Simulation summary

## STi2 (Pnnm)
r²SCAN results
magnetization M: 0.00 μB/atom